Computed values

Calculations on AgPd$_6$Rh (space group P4/mmm, tetragonal) with DFT (r2SCAN) yield a stiffness matrix element C$_{11}$ of 232 GPa, a stiffness matrix element C$_{12}$ of 145 GPa, a stiffness matrix element C$_{13}$ of 151 GPa, a stiffness matrix element C$_{33}$ of 228 GPa, a stiffness matrix element C$_{44}$ of 85.7 GPa and a stiffness matrix element C$_{66}$ of 85.0 GPa.
With DFT (r2SCAN), we obtain for Cu$_2$Ba (space group P6/mmm, hexagonal) a ρλ product along the least favorable axis of 22.1 ×10⁻¹⁶ Ω m².